Calculated properties

Q: What does r2SCAN meta-GGA give for K3DySi2O7 (P63/mcm)?
A: The unit cell volume (Z = 6) is 1207 Å³.

Q: What does r2SCAN meta-GGA give for AlCd2AgS4 (P-6m2)?
A: The unit cell volume (8 atoms) is 178.7 Å³ and the volume per atom is 22.34 Å³.

Task: estimate the RPBE result for Ta (Im-3m).
Answer: unit cell volume 37.30 Å³, number of atoms in the cell 2 and volume per atom 18.65 Å³

Q: What does HSE03 give for rocksalt MgSe (Fm-3m)?
A: The unit cell volume (Z = 4) is 162.9 Å³.

Task: estimate the DFT (PBEsol) result for Ga6Se7 (P21/m).
Answer: unit cell volume (Z = 2) 549.4 Å³ and volume per atom 21.13 Å³

Q: What does HSE06 hybrid DFT give for Ba2Cu2Cr2TeS5 (Pm)?
A: The unit cell volume (12 atoms) is 265.8 Å³ and the volume per atom is 22.15 Å³.

Task: estimate the PET-OMat-S (machine-learned potential) result for Ru6NbTa3 (Amm2).
Answer: unit cell volume 318.1 Å³ and number of formula units Z 2

Task: estimate the PET-OMat-S (machine-learned potential) result for Pt2GeSi (Pmn2_1).
Answer: unit cell volume 128.5 Å³ and number of formula units Z 2

Q: What does PET-OMat-S (machine-learned potential) give for BiAu3 (I4/mmm)?
A: The unit cell volume (Z = 2) is 166.8 Å³.

Q: What does DFT (PBEsol) give for GaNiTi4N2 (P-6m2)?
A: The unit cell volume is 96.88 Å³ and the number of atoms in the cell is 8.

Q: What does r2SCAN meta-GGA give for Ir2Lu2Te (R-3m)?
A: The unit cell volume (hexagonal axes) is 354.4 Å³, the number of atoms in the cell is 15 and the volume per atom is 23.63 Å³.

Q: What does r²SCAN+rVV10 give for C10H10FNO3S (P-1)?
A: The unit cell volume is 507.0 Å³ and the number of formula units Z is 2.

Task: estimate the DFT (PBE) result for Ni7Tb2Si3 (P6/mmm).
Answer: unit cell volume 334.3 Å³ and number of formula units Z 2

Task: estimate the DFT-LDA result for Hg3SeTe2 (C2).
Answer: unit cell volume (Z = 2) 328.5 Å³ and volume per atom 27.37 Å³

Q: What does DFT-LDA give for AlRu2Ta (P4/mmm)?
A: The unit cell volume (Z = 1) is 56.63 Å³ and the volume per atom is 14.16 Å³.

Q: What does HSE06 hybrid DFT give for SnCdPb2Te4 (R3m)?
A: The unit cell volume (hexagonal axes) is 773.8 Å³ and the number of formula units Z is 3.